DFT results

With PET-MAD-S 1.6 (machine-learned potential), we obtain for Au2PdPt (P2/m, no. 10) a cell volume V (12 atoms) of 195.3 Å³.

Calculations on ScGa5N6 (C2/m, no. 12) with HSE06 yield a cell volume V of 233.4 Å³ and a number of formula units Z of 2.

Calculations on Ca3Tl2Cd (P-3m1) with optB88-vdW yield a cell volume V (6 atoms) of 173.4 Å³.

Calculations on Re3FeTi4 (Im-3m, no. 229) with PET-OMAD-S (machine-learned potential) yield a cell volume V (Z = 2) of 227.0 Å³.

With r²SCAN, we obtain for Ga2Ni2PtIrTi2 (P-4m2, no. 115) a cell volume V of 109.9 Å³, a number of formula units Z of 1 and a volume per atom of 13.73 Å³.

Calculations on MgLiGeSe3 (P-31m, no. 162) with r²SCAN yield a cell volume V of 262.8 Å³ and a number of formula units Z of 2.

With r²SCAN, we obtain for NaAuCO3 (C2/c) a cell volume V (Z = 4) of 325.7 Å³ and a volume per atom of 13.57 Å³.

With PBE+D3(BJ), we obtain for Sn3SiSe8 (P-3m1, no. 164) a cell volume V of 292.6 Å³, a number of formula units Z of 1 and a volume per atom of 24.39 Å³.

Calculations on Na6MnCl8 (Fm-3m) with r2SCAN+rVV10 yield a cell volume V (60 atoms) of 1357 Å³.

With PBE+SOC, we obtain for face-centered cubic molybdenum a cell volume V of 64.47 Å³, a number of atoms in the cell of 4 and a volume per atom of 16.12 Å³.

With r²SCAN, we obtain for Rb3Li2I5 (Pnma) a cell volume V of 1664 Å³ and a number of formula units Z of 4.

With r2SCANh, we obtain for Sc2Hf3Co3Cu2Sn2Sb3 (Imm2) a cell volume V (Z = 2) of 561.9 Å³.

Calculations on Cu3Ni2Ba (Cmcm, no. 63) with r²SCAN yield a cell volume V of 394.8 Å³ and a number of formula units Z of 4.

With rev-vdW-DF2, we obtain for Hf2Sn2S7Te (Cm) a cell volume V of 592.2 Å³, a number of formula units Z of 2 and a volume per atom of 24.67 Å³.

With r²SCAN, we obtain for WMg3N4 (I-42m, no. 121) a cell volume V of 206.6 Å³ and a number of formula units Z of 2.

With r2SCAN+U, we obtain for NiLuF6 (C2/m, no. 12) a cell volume V of 231.5 Å³ and a number of formula units Z of 2.